- F5InZr (C2/c): r2SCAN meta-GGA mean electron effective mass 4.20 m_e
- Mg2GaSbN4 (Pmc21): BEEF-vdW mean electron effective mass 0.15 m_e
- Cs2S3Ti (Cmcm): r2SCAN+rVV10 mean electron effective mass 1.10 m_e
- F5K2Pd (P4/mmm): r2SCAN meta-GGA mean electron effective mass 1.60 m_e
- ordered HfS1.4Se0.6 (Cm): HISS (remark: doubtful) mean electron effective mass 0.58 m_e
- AcFS (P4/nmm): r2SCAN meta-GGA mean electron effective mass 0.44 m_e
- Hg2SSe2Zn (Imm2): HLE16 mean electron effective mass 0.10 m_e
- monoclinic WO3 (P21/c): GGA-PBEsol mean electron effective mass 0.39 m_e; vs measured: electron mass 0.9 m_e (298 K, approximate value)
- CdLiRbS2 (I-4m2): r2SCAN+rVV10 mean electron effective mass 0.28 m_e
- AuBr6Cs2Ni (I4/mmm): r2SCAN+U+rVV10 mean electron effective mass 1.70 m_e
- SrAsO3 (P1): r2SCAN meta-GGA mean electron effective mass 1.10 m_e
- NaLuBeSe3 (Cmcm): r2SCAN meta-GGA mean electron effective mass 0.53 m_e
- AgMgScSe3 (Cm), at the lattice parameters of MgAgGaSe3: GGA-PBEsol mean electron effective mass 1.59 m_e
- IrSSn (P21/c): r2SCAN meta-GGA mean electron effective mass 0.63 m_e
- MgSnHg2S4 (I-42m): GLLB-SC mean electron effective mass 0.49 m_e
- Fr2NaTlI6 (Fm-3m): r2SCAN+rVV10 mean electron effective mass 0.18 m_e
- Fe3N5Sr3 (P-1): r2SCAN meta-GGA mean electron effective mass 5.80 m_e
- Cl4CsK2Li (Cmcm): r2SCAN+rVV10 mean electron effective mass 0.46 m_e
- alpha-Zn2V2O7 (C2/c): r2SCAN meta-GGA (remark: doubtful) mean electron effective mass 2.71 m_e
- Sr2CuO2Cl2 (I4/mmm): r2SCAN meta-GGA mean electron effective mass 1.10 m_e
- F6RbSrZn (Imma): r2SCAN meta-GGA mean electron effective mass 16.00 m_e
- GaLiO4V (C2/m): r2SCAN+U mean electron effective mass 3.30 m_e
- GdO2Sc (R-3m): r2SCAN meta-GGA mean electron effective mass 1.20 m_e
- O12P3SbV2 (C2/c): r2SCAN+U mean electron effective mass 8.50 m_e
- BaCu2S2 (I41/amd): r2SCAN meta-GGA mean electron effective mass 0.38 m_e
- Ag2F3 (C2/c): r2SCAN meta-GGA mean electron effective mass 2.30 m_e
- Br2Cl4KMgSb (C2): r2SCAN meta-GGA (remark: doubtful) mean electron effective mass 1.31 m_e
- HfPtS8Ti2 (C2/m): MVS mean electron effective mass 0.48 m_e
- SrCaCoN2 (C2/m): r2SCAN meta-GGA mean electron effective mass 1.30 m_e
- Br6HfRu (P-31m): rVV10 (remark: doubtful) mean electron effective mass 1.45 m_e
- Ba2NpSe4 (Pbam): r2SCAN+rVV10 mean electron effective mass 5.70 m_e
- NaPbYCl6 (P-31c): r2SCAN+rVV10 mean electron effective mass 1.30 m_e